First-principles data

MnP-type ZrTe [Pnma], (101) slab, outermost layer Te, subsurface Te and 2 Zr; r²SCAN; Δz of surface Te (positive away from the slab center): 0.01 Å
Pd7InP2Te2 [I4/mmm]; r²SCAN; cell volume per atom: 18.5 Å³ per atom
Li3 O4 Sb1 [P2/c], point defect Sb_i; HSE; E(5+/3+) - E_VBM: 2.11 eV; E_CBM - E(5+/3+): 3.04 eV
Mn3 N1 [Cmmm]; r²SCAN; cell volume per atom: 12.2 Å³ per atom
Cd4 Pt2 Sr1 [P42/mnm]; r²SCAN; compression modulus: 81 GPa
Cs2 Cu2 F7 K1 [I4/mmm]; r²SCAN; magnetic moment per atom: 0.00 μB/atom
L10 FeNi [P4/mmm]; r2SCAN+DMFT at 600 K with a fixed double counting; magnetic-ion PDOS normalized to the total DOS at the poorer DMFT gap edge (0 when the gap is absent or determined by a wide band): 0.00 %; DMFT average long-lived local moment per Fe atom: 2.00 Bohr magnetons
LaY2PuS4 [P2/m]; r²SCAN; average net Bader charge per La atom: 1.51 e; average net Bader charge per Y atom: 1.80 e; average net Bader charge per Pu atom: 1.36 e; average net Bader charge per S atom: -1.62 e
SrLa2HfO6 [R3], at 600 K; r²SCAN; cubic-to-harmonic force ratio in percent at classical thermal displacements: 22; percentage share of four-phonon interactions in the scattering of heat-conducting phonons: 7; percentage of lattice thermal conductivity from wave-like tunnelling: 21
Fe2 Li6 Mn1 O6 [C2/m]; HSE; maximum magnitude of the atomic-sphere moment μ(Mn): 4.18 Bohr magnetons; maximum magnitude of the atomic-sphere moment μ(Fe): 3.41 Bohr magnetons; maximum magnitude of the atomic-sphere moment μ(O): 0.12 Bohr magnetons
La4N2S [C2/m]; r²SCAN; spectral position of the reflectivity minimum: 490 nm; R at the reflectance dip: 16 %
ZnAl2Te2Se2 [C2]; HSE; computed band-gap energy: 2.34 eV
Rh2 Zn5 [Pbam]; r²SCAN; mean ε2 over 800–2500 nm (interband only, no Drude term): 16
Ca2PtGe [P21/m]; r²SCAN; spectral position of the reflectivity minimum: 440 nm; R at the reflectance dip: 29 %
Sn1 Te1 [Pnma]; r2SCAN+rVV10; elastic modulus c44: 34.6 GPa; elastic modulus c55: 15.1 GPa; elastic modulus c66: 9.3 GPa
K3 Se1 Ta1 Te3 [R3m], +2.4% [1-100] uniaxial strain; MACE-MPA-0 (machine-learned potential); lowest Γ-point phonon frequency excluding acoustic modes (imaginary reported as negative): 42.82 cm^-1
LaNiPdSn2 [P4/nmm]; r²SCAN; formation energy: -0.73 eV/atom
Ca3Al2O6 [I4/mmm]; r²SCAN; fixed-lattice dE_CBM/dT at 300 K: -0.36 meV/K; zero-point shift ΔE_CBM excluding lattice expansion: -267 meV; phonon-induced CBM shift at T = 300 K in a fixed cell: -319 meV
Rh2 Se3 Si3 [R-3]; HSE; computed band-gap energy: 1.22 eV
Ge2 S1 Se3 [Cm]; rev-vdW-DF2; computed band-gap energy: 0.70 eV
Mo1 Re1 Se4 [Cmm2]; LDA (remark: doubtful: it includes the strain energy of another functional's geometry); formation energy: -0.43 eV/atom
SrPd5Bi2 [Immm]; r²SCAN; bare Drude plasma energy: 3.74 eV; smallest principal Drude plasma energy ħω_p: 3.55 eV; Q_LSP (−ε′/ε″) at 633 nm: 0.35; opaque-surface solar absorptance α_sol: 41 %; T_lum (film thickness 10 nm): 33 %; width of the hyperbolic region: 0.00 eV
alluaudite-type NaCu4(AsO4)3; r2SCAN+U; E_hull: 0.0 meV atom⁻¹; calculated density: 4.78 g/cm3
Cu2CdSiTe4 [Ama2], +4.5% shear strain between [100] and [010]; GGA-PBEsol; E(ε) − E(0): 2.570 meV atom⁻¹; shear stress: 0.666 GPa